Simulation summary

When amorphous B-Si-Zn-P-O (cation ratio B:Si:Zn:P = 50:29:14:7) is calculated with r2SCAN+rVV10 (remark: a learned potential made the glass), the density is 2.408 g/cm³, the Young's modulus is 43.842 GPa, the mean coordination of the cations is 3.522, the mean bond length is 1.558 Å and the formation energy is -2.532 eV/atom. When monoclinic InIr2Mg8 (space group Cm) is calculated with r²SCAN, the mean Bader charge (Mg) is 1.46 e, the mean Bader charge (Ir) is -4.41 e and the mean Bader charge (In) is -2.90 e. When monoclinic SnWS2Te2 (space group C2) is calculated with GGA-PBEsol, the lowest optical phonon at the zone centre (negative if imaginary) is 22.75 cm⁻¹. We ran r2SCAN shifted to the HSE06 gap on monoclinic CuPO4 (space group P2_1/c) and found that its calculated onset above band gap is 0.17 eV, its onset of direct absorption at 10 per μm is 1.98 eV, its direct absorption at 589 nm is 12 per μm and its efficiency of an ideal solar cell 0.5 μm thick by direct absorption is 23.5 %.